Computed values

With DFT (r2SCAN), we obtain for ZrRu<sub>4</sub>Ga<sub>3</sub> intermetallic in R-3m an interband imaginary permittivity ε″ at 0.5 eV of 62, an interband imaginary permittivity ε″ at 0.75 eV of 26, an interband imaginary permittivity ε″ at 1 eV of 17, an interband imaginary permittivity ε″ at 1.25 eV of 13, an interband imaginary permittivity ε″ at 1.5 eV of 16 and an interband imaginary permittivity ε″ at 2 eV of 17.